* orthorhombic lithium hexafluoroferrate (Li3FeF6): r2SCAN+U vibrational entropy (50 K) 10 J/(mol K), vibrational entropy (100 K) 45 J/(mol K), vibrational entropy (200 K) 131 J/(mol K), vibrational entropy (298 K) 206 J/(mol K), vibrational entropy (600 K) 362 J/(mol K), vibrational entropy (1000 K) 485 J/(mol K)